Computed values

In the lab, AgAsS2 (smithite, C2/c) shows a refractive index of 3.27 (at 589 nm, uncertainty 0.09, strongly birefringent). In the lab, AgAsS2 (trechmannite, R-3) shows a size of the birefringence of 0.05 (at 589 nm). r2SCAN, of the electrons alone, at long wavelengths gives AgAsS2 in C2/c a Δn of 1.360 and a refractive index of 3.640. r2SCAN meta-GGA predicts that orthorhombic K₂SiN₂ in No. 72 has a theoretical density of 2.71 g/cm^3 and an E_coh per atom of 3.90 eV atom⁻¹.